RbCuZrS3 (rubidium copper zirconium sulfide) (space group No. 63) by r²SCAN => total spin moment 0.00 μB/formula unit
CuCd4Se5 (space group I-4m2) by r2SCAN+rVV10 (remark: the magnetic order is undecided) => net magnetic moment 0.00 μB/formula unit
Li2Cd(CO3)2 (space group No. 148) by r2SCAN+D4 => net magnetic moment 0.00 μB per formula unit
PbAlSnBr7 (lead aluminum tin bromide) (space group No. 143) by optB86b-vdW => total magnetic moment 0.00 μB/formula unit
Ca2Lu2O5 (calcium lutetium oxide) (space group No. 12) by r²SCAN => magnetic moment 0.00 μB/formula unit
Fe5Co6Pt2Ni (space group P4mm) by PBEsol (remark: another spin order may be lower) => total magnetic moment 25.55 μB per formula unit
intermetallic La3Bi (space group No. 221) by r²SCAN => magnetic moment 0.00 μB per formula unit
Ba3CaO4 (space group R-3c) by r²SCAN => magnetic moment per formula unit 0.00 μB
MnICl3 (space group No. 14) by r2SCAN+U+rVV10 => magnetic moment per formula unit 0.00 μB
ScV3CdO8 (scandium vanadium cadmium oxide) (space group No. 36) by r²SCAN => net magnetic moment 0.00 μB per formula unit
LaNi2Si2 (lanthanum nickel silicide) (space group No. 129) by r2SCAN+rVV10 => net moment m per formula unit 0.00 μB
Ba7Ca16HgBr48 (barium calcium mercury bromide) (space group No. 143) by r2SCAN0 => magnetic moment 0.00 μB/formula unit